First-principles data

Q: What does r2SCAN give for the calcium aluminum germanide CaAlGe2 (P-3m1)?
A: The density of electronic states at ε_F is 0.074 per eV per atom.

Q: What does r2SCAN give for the lithium barium lutetium oxide LiBaLuO3 (Cmcm)?
A: The shortest Li–O bond length is 1.88 Å, the shortest Lu–O bond length is 2.22 Å and the shortest Ba–O bond length is 2.75 Å.